Simulation summary

crystal	space group	case	theory	4-phonon to total scattering rate ratio τ_4ph⁻¹/τ_tot⁻¹ for heat-carrying modes (phonon BTE, r2SCAN+U, 300 K) [%]	mean free path at which the normalized cumulative κph reaches 0.5 at 300 K in r²SCAN+U BTE calculations [nm]
MgMo2O4	No. 227	temperature: 300	r2SCAN+U	3.1	117.5
NiGa2O4	Imma	temperature: 300	r2SCAN+U	3.0	240.8
La2FeAlO6	P21/c	temperature: 300	r2SCAN+U	8.7	18.4
MgNiPt2O6	R3	temperature: 300	r2SCAN+U	2.2	162.8